First-principles data

Task: estimate the rVV10 result for C<sub>6</sub>H<sub>2</sub>B<sub>2</sub>Cl<sub>2</sub>Se<sub>4</sub> [P-1, no. 2].
Answer: unit cell volume 299.7 Å³ and number of atoms in the cell 16

Task: estimate the DFT-HSE06 result for CuCdGaS<sub>3</sub> [Cm, no. 8].
Answer: volume of the conventional unit cell (Z = 2) 251.7 Å³